Calculated properties

According to DFT (r2SCAN), ThHf2N4 [Cmcm] has a magnetic moment of 0.00 μB/formula unit.